| Formula | Space group | Method | Remark | Result |
|---|---|---|---|---|
| GeCu2O4 | Fddd, orthorhombic | DFT-r2SCAN | - | unit cell volume (56 atoms) 606.6 Å³; volume per atom 10.83 Å³ |
| Hf3SnO8 | Amm2, orthorhombic | MACE-MPA-0 (machine-learned potential) | - | unit cell volume 273.7 Å³; number of atoms in the cell 24; volume per atom 11.41 Å³ |
| HfMoV4 | F-43m, cubic | DFT-r2SCAN | - | unit cell volume (24 atoms) 361.4 Å³ |
| Pb3SnSSe3 | Cm, monoclinic | DFT-PBEsol | doubtful: it relaxed to a cell whose proportions differ from the given one's by over 8% | unit cell volume 434.2 Å³; number of formula units Z 2 |
| HfZrO4 | P21 | DFT-r2SCAN | - | unit cell volume 135.1 Å³; number of atoms in the cell 12 |
| Cu2Al | P-3m1, trigonal | MS-PBEl | - | unit cell volume 74.42 Å³; number of formula units Z 2 |
| LiBeP | P4/nmm, tetragonal | WC | - | unit cell volume 77.58 Å³; number of atoms in the cell 6 |
| YCd | Pm-3m, cubic | DFT-r2SCAN | - | unit cell volume 52.22 Å³; number of formula units Z 1 |
| USiS | P4/nmm | HSEsol | - | unit cell volume 116.6 Å³; number of atoms in the cell 6 |
| Ru8CuAl7 | I4/mmm, tetragonal | DFT-r2SCAN | - | unit cell volume 422.1 Å³; number of atoms in the cell 32 |
| CrAsS4 | C2/m, monoclinic | r2SCAN+rVV10 | - | unit cell volume 231.0 Å³; number of atoms in the cell 12 |
| hexagonal HfB2 | - | DFT-PBE | - | unit cell volume 29.72 Å³; number of atoms in the cell 3; volume per atom 9.905 Å³ |
| ZrSnO4 | P2/c | DFT-r2SCAN | - | unit cell volume 146.5 Å³; number of atoms in the cell 12 |
| UO | Fm-3m, cubic | AM05 | - | unit cell volume 109.4 Å³; number of atoms in the cell 8; volume per atom 13.68 Å³ |
| In2AlNP2 | Imm2, orthorhombic | DFT-PBEsol | - | unit cell volume (12 atoms) 234.6 Å³; volume per atom 19.55 Å³ |
| MgZn2O3 | P3m1, trigonal | SevenNet-l3i5+D3(BJ) (machine-learned potential) | - | unit cell volume 144.9 Å³; number of formula units Z 2; volume per atom 12.07 Å³ |
| Cs2VOF5 | I4mm, tetragonal | DFT-r2SCAN | - | unit cell volume 362.9 Å³; number of formula units Z 2 |
| CdAlSbTe | R3m | DFT-HSE06 | - | unit cell volume (hexagonal axes, Z = 6) 769.9 Å³; volume per atom 32.08 Å³ |
| SnGeO4 | I41/amd, tetragonal | rigid-ion Morse (force field) | - | unit cell volume 280.6 Å³; number of atoms in the cell 24 |
| CsCl-type LaCd | Pm-3m, cubic | DFT-r2SCAN | - | unit cell volume (2 atoms) 60.70 Å³; volume per atom 30.35 Å³ |
| TaFe2Pt8 | C2/m, monoclinic | DFT-r2SCAN | - | unit cell volume 330.7 Å³; number of formula units Z 2; volume per atom 15.03 Å³ |
| Hf5As5O2 | C2/m, monoclinic | SevenNet-0 (machine-learned potential) | - | unit cell volume 423.8 Å³; number of atoms in the cell 24 |
| Sc5Sb4Te | I4/m | SOGGA | - | unit cell volume (20 atoms) 484.7 Å³ |
| SrAgAsS3 | Pmn21, orthorhombic | DFT-r2SCAN | - | unit cell volume 610.1 Å³; number of formula units Z 4; volume per atom 25.42 Å³ |